Computed values

crystal; symmetry; theory; result
Heusler LiAg2Sn; Fm-3m; r2SCAN meta-GGA; "unit cell volume 291.1 Å³; number of formula units Z 4"
AsCa2Rb2Sb; P4mm, no. 99; r2SCAN+SOC; "cell volume 228.4 Å³; number of formula units Z 1"
antifluorite Na2S; -; DFT-LDA; "cell volume 263.9 Å³; number of atoms in the cell 12"
Zn4Si2O7(OH)2·H2O; Imm2, no. 44; vdW-DF-cx; "unit-cell volume (Z = 2) 462.8 Å³; volume per atom 11.57 Å³"
AuF2Li; R-3m, no. 166; r2SCAN meta-GGA; unit cell volume (hexagonal axes, Z = 3) 143.2 Å³
GaIn2P3; P3m1, no. 156; PET-OMAD-S (machine-learned potential); "volume of the unit cell 141.9 Å³; number of atoms in the cell 6"
Co3Cu6TiZr2; Fmmm, no. 69; r2SCAN meta-GGA; "unit cell volume 621.4 Å³; number of formula units Z 4"
YAgS2; P3m1; PET-OMat-S (machine-learned potential); "volume of the unit cell 94.02 Å³; number of atoms in the cell 4"
ilmenite-type GeMgO3; R-3, no. 148; HSE06 hybrid DFT; "unit cell volume (hexagonal axes) 290.4 Å³; number of formula units Z 6"
CuMgRhZn; Pmmm, no. 47; r2SCAN meta-GGA; "conventional cell volume (Z = 1) 54.83 Å³; volume per atom 13.71 Å³"
BF6P; P21/c, no. 14; r2SCAN+rVV10; cell volume (32 atoms) 446.7 Å³
GeO4Pb; I-4m2, no. 119; PBEsol+D3(BJ); volume of the unit cell (Z = 2) 156.4 Å³
ZnCd2Al3Bi3Te3; Cm; HSE06 hybrid DFT; "volume of the unit cell (24 atoms) 779.5 Å³; volume per atom 32.48 Å³"
CHfNW; R3m, no. 160; MACE-MPA-0 (machine-learned potential); "unit-cell volume (hexagonal axes) 132.7 Å³; number of atoms in the cell 12"
CuInSe; R-3m, no. 166; MACE-MPA-0 (machine-learned potential); "cell volume (hexagonal axes) 976.9 Å³; number of atoms in the cell 36"
AsFeLi; P4/nmm, no. 129; r2SCAN meta-GGA; conventional cell volume (6 atoms) 94.38 Å³
LuSe; P-6m2, no. 187; DFT (PBEsol); "unit-cell volume 43.80 Å³; number of formula units Z 1"
Cu2Ni; Fm-3m, no. 225; DFT (PBE); "volume of the unit cell 165.7 Å³; number of formula units Z 4"
LaPdPt4; F-43m, no. 216; revTPSS; "cell volume 427.1 Å³; number of atoms in the cell 24"
EuO6PtSb; P-31c, no. 163; r2SCAN meta-GGA; "volume of the unit cell 238.9 Å³; number of atoms in the cell 18"
Sb2SiZn; I-42d, no. 122; r2SCAN+rVV10; "unit-cell volume (Z = 4) 433.8 Å³; volume per atom 27.11 Å³"
AgAl3Cu; P3m1, no. 156; DFT (PBEsol); unit cell volume (15 atoms) 240.1 Å³
HgMgS10; C2/m, no. 12; PBE+D3(BJ); "conventional cell volume 527.2 Å³; number of formula units Z 2"
soddyite (U2SiO8·2H2O); -; r2SCAN+rVV10; "volume of the unit cell 1705 Å³; number of formula units Z 8"
Ge2WZr2; P4/mbm, no. 127; r2SCAN+SOC; "unit cell volume 177.7 Å³; number of formula units Z 2; volume per atom 17.77 Å³"
C2SiV; P63mc, no. 186; SevenNet-l3i5 (machine-learned potential); "cell volume (Z = 2) 86.67 Å³; volume per atom 10.83 Å³"
hcp Cd; -; optB88-vdW; unit cell volume (2 atoms) 45.18 Å³
C7Ti8; P-3m1, no. 164; r2SCAN meta-GGA; conventional cell volume (Z = 1) 161.8 Å³
F3Mn2O; Cmcm, no. 63; r2SCAN+U; "volume of the conventional unit cell 577.9 Å³; number of formula units Z 8"
CaMg3O4; Cmmm, no. 65; r2SCAN meta-GGA; unit cell volume (16 atoms) 167.4 Å³
Cu2O2Ra; I41/amd, no. 141; r2SCAN meta-GGA; "unit-cell volume 349.4 Å³; number of atoms in the cell 20"
Ag4GaZn3; P4/mmm, no. 123; r2SCAN meta-GGA; "unit cell volume (8 atoms) 126.9 Å³; volume per atom 15.86 Å³"